First-principles data

Within r2SCAN with spin–orbit coupling, BeAgTlF4 (P2_1/m, monoclinic) is found to have a spin splitting ΔE_VB of 0.00 meV, a valence-band spin-splitting constant of 0.00 eV Å, a spin-orbit-induced spin splitting in the conduction band of 0.00 meV and a conduction-band spin-splitting coefficient α of 0.00 eV Å.